DFT results

Ru2GeHf (P4/mmm) by DFT-PBEsol -> lowest optical phonon at the zone centre (negative if imaginary) 126.5 cm⁻¹, resistivity from phonons at 300 K (in the basal plane) 19.62 μΩ cm, resistivity from phonons at 300 K (along c) 88.38 μΩ cm, electron-phonon coupling constant λ 0.348, electrons' mean free path at 300 K 15.65 nm
TiTaRu₂ (P6̄m2, no. 187) by DFT-PBEsol -> lowest optical phonon at the zone centre (negative if imaginary) -47.00 cm⁻¹
CsNaS (P4/nmm, no. 129), at a pressure of 1 GPa by DFT-PBEsol -> lowest optical phonon at the zone centre (negative if imaginary) 57.39 cm⁻¹, mean lattice thermal conductivity at 300 K 1.733 W/(m K), lattice thermal conductivity across the c axis at 300 K 1.898 W/(m K), lattice thermal conductivity along the c axis at 300 K 1.402 W/(m K), mean lattice thermal conductivity at 300 K with a single isotope of each element 1.734 W/(m K)
MgGeN2 (R-3m) by DFT-PBEsol -> lowest optical phonon at the zone centre (negative if imaginary) 217.1 cm⁻¹, mean electronic relative permittivity 6.351, long-wavelength refractive index (mean over directions) 2.520, birefringence (extraordinary less ordinary index) -0.209